We ran DFT (r2SCAN) on Y2Cr3Si4 (P21/c) and found that its volume of the conventional unit cell (18 atoms) is 302.8 Å³. When Pb3S2I2 (C2/m, monoclinic) is calculated with DFT (r2SCAN), the volume of the conventional unit cell is 500.0 Å³ and the number of atoms in the cell is 14. When CsAg5Bi2 (P3m1, trigonal) is calculated with DFT (r2SCAN), the volume of the conventional unit cell (Z = 1) is 229.6 Å³ and the volume per atom is 28.70 Å³. We ran DFT-PBEsol on IrAl (P6_3/mmc, hexagonal) and found that its volume of the conventional unit cell is 61.99 Å³ and its number of atoms in the cell is 4. We ran PET-OMat-S (machine-learned potential) on MnP-type NiSi (Pnma, orthorhombic) and found that its volume of the conventional unit cell (Z = 4) is 96.93 Å³ and its volume per atom is 12.12 Å³. We ran DFT (r2SCAN) on TiNiP (P6_3/mmc, hexagonal) and found that its volume of the conventional unit cell is 78.65 Å³ and its number of atoms in the cell is 6. When MgHfRuPt (F-43m) is calculated with DFT (LDA), the volume of the conventional unit cell (Z = 4) is 247.7 Å³. We ran PBE+D3 on In4SbAs3 (P-43m, cubic) and found that its volume of the conventional unit cell is 246.6 Å³, its number of formula units Z is 1 and its volume per atom is 30.82 Å³. When Mg2Cd3AgCu2 (C222, orthorhombic) is calculated with DFT-PBEsol, the volume of the conventional unit cell (16 atoms) is 271.2 Å³. When MgIn(BO3)2 (R-3, rhombohedral) is calculated with DFT (r2SCAN), the volume of the conventional unit cell (hexagonal axes, Z = 3) is 301.5 Å³. When Ca2AuZnSn2 (P-6m2, hexagonal) is calculated with DFT (r2SCAN), the volume of the conventional unit cell is 149.5 Å³, the number of formula units Z is 1 and the volume per atom is 24.91 Å³. When SrTi2ZrO6 (P4/mmm, tetragonal) is calculated with MACE-MPA-0 (machine-learned potential), the volume of the conventional unit cell (10 atoms) is 118.2 Å³. When CuFeSe2 (P-42m, tetragonal) is calculated with HSE06+D3 (remark: D3 may have made this false), the volume of the conventional unit cell is 166.6 Å³, the number of formula units Z is 2 and the volume per atom is 20.82 Å³. We ran DFT (r2SCAN) on Na3Sn (Fm-3m, cubic) and found that its volume of the conventional unit cell is 441.8 Å³ and its number of formula units Z is 4. When Sc2AlIn (Fm-3m) is calculated with DFT-PBEsol, the volume of the conventional unit cell is 324.0 Å³ and the number of formula units Z is 4. We ran DFT-PBE on WMoN2 (P3m1) and found that its volume of the conventional unit cell is 47.54 Å³ and its number of formula units Z is 1. We ran DFT (r2SCAN) on Sc3CoGa3Ge2 (P-62m, hexagonal) and found that its volume of the conventional unit cell (9 atoms) is 149.9 Å³. When TaFeIrAl (F-43m) is calculated with DFT (r2SCAN), the volume of the conventional unit cell is 226.7 Å³ and the number of atoms in the cell is 16. When Li2B2ZrO6 (R-3m, rhombohedral) is calculated with DFT (r2SCAN), the volume of the conventional unit cell (hexagonal axes) is 366.8 Å³ and the number of atoms in the cell is 33. We ran DFT (LDA) on Cu2PbSeS2 (Cc, monoclinic) and found that its volume of the conventional unit cell (Z = 4) is 514.0 Å³. When LaTaO4 (Cmc21) is calculated with DFT-PBEsol, the volume of the conventional unit cell (24 atoms) is 324.2 Å³. When AgHfNbO5 (C2/c) is calculated with DFT-PBEsol, the volume of the conventional unit cell is 499.7 Å³ and the number of atoms in the cell is 32. We ran DFT (r2SCAN) on Sr5Ga2 (Ibam, orthorhombic) and found that its volume of the conventional unit cell (Z = 4) is 1039 Å³ and its volume per atom is 37.12 Å³. We ran DFT (r2SCAN) on Sr16Al24SbO48Se3 (F-43m, cubic) and found that its volume of the conventional unit cell (Z = 4) is 6528 Å³. When SrLaAg2 (P4/mmm) is calculated with DFT (r2SCAN), the volume of the conventional unit cell (4 atoms) is 115.4 Å³. We ran revPBE on CaAl2Si2-type BaCd2As2 (P-3m1) and found that its volume of the conventional unit cell is 145.5 Å³ and its number of formula units Z is 1. We ran DFT (r2SCAN) on FeIBr2 (C2/c) and found that its volume of the conventional unit cell (16 atoms) is 455.7 Å³ and its volume per atom is 28.48 Å³. We ran DFT-PBE on BaGaH5 (R32) and found that its volume of the conventional unit cell (hexagonal axes, 21 atoms) is 267.5 Å³. We ran PET-OMat-S (machine-learned potential) on Cd5S3Se2 (Cm) and found that its volume of the conventional unit cell is 551.6 Å³, its number of formula units Z is 2 and its volume per atom is 27.58 Å³. When CoAsS (P213) is calculated with r²SCAN+rVV10, the volume of the conventional unit cell (Z = 4) is 170.0 Å³ and the volume per atom is 14.17 Å³. When MgCd2Sn (P4/mmm, tetragonal) is calculated with rSCAN, the volume of the conventional unit cell (Z = 1) is 90.43 Å³. When CsGdNb6Cl18 (R3) is calculated with r²SCAN+rVV10, the volume of the conventional unit cell (hexagonal axes) is 1938 Å³ and the number of atoms in the cell is 78.